{"compound": "Sc₄RhZn", "space_group": "No. 216", "method": "r²SCAN", "interband part of Im ε(ω) at a photon energy of 3 eV": 11, "interband part of Im ε(ω) at a photon energy of 5 eV": 6.1}
{"compound": "NbMoB₄", "space_group": "No. 191", "system": "(1,1) superlattice", "method": "rVV10", "remark": "doubtful: it includes the strain energy of another functional's geometry", "heat of formation [eV atom⁻¹]": -0.4}
{"compound": "La₂AgAuSi₂", "space_group": "No. 187", "method": "r²SCAN", "interband part of Im ε(ω) at a photon energy of 0.5 eV": 6.0, "interband part of Im ε(ω) at a photon energy of 0.75 eV": 9.5, "interband part of Im ε(ω) at a photon energy of 1 eV": 46, "interband part of Im ε(ω) at a photon energy of 1.25 eV": 33, "interband part of Im ε(ω) at a photon energy of 1.5 eV": 24, "interband part of Im ε(ω) at a photon energy of 2 eV": 13}
{"compound": "Cr₂Ir", "space_group": "No. 63", "method": "GGA-PBEsol", "V/N [A^3/atom]": 12}